First-principles data

PBEsol gives hexagonal Au3Mg (space group P6_3/mmc) a conventional cell volume (Z = 2) of 135.6 Å³. PET-OMat-S (machine-learned potential) predicts that tetragonal Ga4Co3Mn (space group P4/mmm) has a conventional cell volume (Z = 1) of 98.79 Å³. r2SCAN predicts that tetragonal TlPtY2 (space group P4/mmm) has a conventional cell volume of 396.6 Å³ and a number of atoms in the cell of 16. HSE06+D3 predicts that C6H4F4Br2Bi2 (space group P-1) has a conventional cell volume (Z = 1) of 338.1 Å³ and a volume per atom of 18.79 Å³. r²SCAN+rVV10 predicts that monoclinic K5RbCl6 (space group C2/m) has a conventional cell volume of 745.9 Å³ and a number of atoms in the cell of 24. r2SCAN gives monoclinic HfRhAg2O5 (space group C2/m) a conventional cell volume of 548.6 Å³ and a number of formula units Z of 4. PET-OMat-S+D3(BJ) (machine-learned potential) predicts that orthorhombic SnZrO4 (space group Cmmm) has a conventional cell volume (12 atoms) of 152.4 Å³. r2SCAN predicts that CoS (space group R-3m) has a conventional cell volume (hexagonal axes, Z = 9) of 257.2 Å³ and a volume per atom of 14.29 Å³. MS-B86bl predicts that cubic WK3S4 (space group I-43m) has a conventional cell volume (16 atoms) of 501.2 Å³. r2SCAN predicts that monoclinic V6C3N2 (space group C2/m) has a conventional cell volume (Z = 2) of 209.2 Å³. PET-OMat-S (machine-learned potential) gives Y2Ru3Ni (space group R-3m) a conventional cell volume (hexagonal axes) of 309.8 Å³ and a number of formula units Z of 3. r²SCAN+rVV10 gives rhombohedral C18H6Ca3O12 (space group R-3) a conventional cell volume (hexagonal axes, Z = 3) of 1316 Å³. EAM (force field) predicts that tetragonal Mo5W2Ta (space group I4/mmm) has a conventional cell volume (Z = 2) of 256.0 Å³. LAK gives FeSi2 (space group P4/mmm) a conventional cell volume of 37.15 Å³, a number of atoms in the cell of 3 and a volume per atom of 12.38 Å³. EAM (force field) gives tetragonal CoAl (space group P4/mmm) a conventional cell volume of 21.88 Å³ and a number of atoms in the cell of 2. PBE predicts that cubic Zr2C (dizirconium carbide) (space group Pa-3) has a conventional cell volume (Z = 4) of 194.5 Å³.